Computed values

| Formula | Space group | Theory | Result |
|---|---|---|---|
| intermetallic Zr5Co4Ru | No. 123 | DFT-r2SCAN | reflectivity for light of wavelength 450 nm 50 %; reflectivity for light of wavelength 550 nm 47 %; reflectivity for light of wavelength 633 nm 46 %; reflectivity for light of wavelength 650 nm 47 % |
| intermetallic ScZr2Rh | No. 99 | DFT-r2SCAN | Im ε_inter at ħω = 3 eV 11; Im ε_inter at ħω = 5 eV 9.2 |